DFT results

According to r²SCAN+rVV10, a (010)-oriented Nd₂Te₅ surface [Cmcm, #63] (2 Te termination above Nd and Te) has an energy per unit area to cleave the crystal of 22.5 meV/Å² and a mean of the two principal surface stresses (tension positive) of 0.0 N/m.

According to r²SCAN+rVV10, a (001)-oriented NbS₂Cl₂ surface [C2/m, #12] (S termination above 2 Cl, S and 2 Nb) has an energy per unit area to cleave the crystal of 16.4 meV/Å² and a mean of the two principal surface stresses (tension positive) of 0.0 N/m.

At the r²SCAN+rVV10 level, the (001) surface of Te3SeO8 [P-1] (ending in O over Se) shows an energy per unit area to cleave the crystal of 27.9 meV/Å² and a mean of the two principal surface stresses (tension positive) of -0.1 N/m.

According to r²SCAN+rVV10, a (0001)-oriented SrBi₂Se₄ surface [R3̄m, #166] (Se termination above Bi) has an energy per unit area to cleave the crystal of 18.3 meV/Å² and a mean of the two principal surface stresses (tension positive) of 0.2 N/m.

At the r²SCAN+rVV10 level, the (0001) surface of In2VTe4 [P-3m1] (ending in Te over In) shows an energy per unit area to cleave the crystal of 15.7 meV/Å² and a mean of the two principal surface stresses (tension positive) of 0.0 N/m.

At the r²SCAN+rVV10 level, a (0001)-oriented silver(I) triflate surface [R3̄, #148] (3 F termination above C) shows an energy per unit area to cleave the crystal of 9.5 meV/Å² and a mean of the two principal surface stresses (tension positive) of 0.0 N/m.